Calculated properties

crystal & symmetry & system & theory & remark & result \\
\hline
monoclinic Cu2CdSnTe3S & Cm & Sb replacing Sn & r2SCAN+rVV10 with HSE06 band edges & - & E_ZPL (hole capture, initial charge 0) 0.39 eV; relaxation energy E_rel (hole capture, initial charge 0) 0.12 eV; mean energy of the phonons coupled to hole capture by a centre of charge 0 19 meV; S (Huang–Rhys, lower bound) for h⁺ capture at q = 0 6.4; classical energy barrier for hole capture by multiphonon emission at charge 0 0.15 eV; luminescence peak if a centre of charge 0 captures a hole radiatively 0.27 eV \\
rhombohedral PZT 50/50 (Pb2ZrTiO6) & R3m & Ce replacing Pb, Wyckoff position 3a (0, 0, 0.5) & r2SCAN with HSE06 band edges & further charges may be stable & 0–0 transition energy for electron capture starting from charge state +2 2.26 eV; Franck–Condon shift for electron capture at charge +2 0.87 eV; mean phonon energy E_ph for capture of an electron by the +2 charge state 50 meV; lower bound to the Huang-Rhys S factor for electron capture at a centre in charge state +2 17.4; classical CC-diagram barrier to nonradiative electron trapping by a defect of charge +2 0.56 eV; peak emission energy E_em for electron capture at charge +2 (if radiative) 1.39 eV \\